First-principles data

Crystal  Space group  Functional  Result
chalcopyrite ZnSnAs₂  -  r2SCANh  volume of the conventional unit cell 402.7 Å³; number of atoms in the cell 16; volume per atom 25.17 Å³
La₂O₃  R-3c  optB88-vdW  volume of the conventional unit cell (hexagonal axes, Z = 6) 536.7 Å³
CsRb₂MnF₅  P4/mbm  PBE+U  volume of the conventional unit cell (Z = 2) 395.5 Å³
Ba₃BiAsS₈  P3m1  DFT (PBEsol)  volume of the conventional unit cell 353.0 Å³; number of atoms in the cell 13
Hf₂CN  P4/mmm  PET-OMAD-S (machine-learned potential)  volume of the conventional unit cell 47.15 Å³; number of formula units Z 1
Mg₂Cd₂TeS₃  Cm  DFT (PBEsol)  volume of the conventional unit cell (16 atoms) 414.9 Å³
In4P2BiSb  P3m1  HSE06 hybrid DFT  volume of the conventional unit cell (8 atoms) 247.0 Å³
Mg₄PbP₂Sb₂  P4/mmm  r2SCAN meta-GGA  volume of the conventional unit cell (Z = 1) 241.3 Å³; volume per atom 26.81 Å³
GaTeBr  Pnnm  HSE06+D3  volume of the conventional unit cell 355.8 Å³; number of formula units Z 4
BaCu2PCl  I4mm  PET-OMat-S+D3(BJ) (machine-learned potential)  volume of the conventional unit cell (Z = 2) 218.6 Å³
Al₂VO₄(PO₄)  P3₁21  r2SCAN+U  volume of the conventional unit cell 1018 Å³; number of formula units Z 6; volume per atom 14.14 Å³
FeNb₂S₆  Cm  rVV10  volume of the conventional unit cell 337.6 Å³; number of atoms in the cell 18